Calculated properties

CrCo7 (space group P-6m2, No. 187) | DFT-r2SCAN | E_above_hull 108 meV atom⁻¹ | cohesive energy 4.46 eV atom⁻¹ | N(EF) 0.80 per eV per atom | γ_band 15.12 mJ/(mol K²) | density 8.88 g/cm3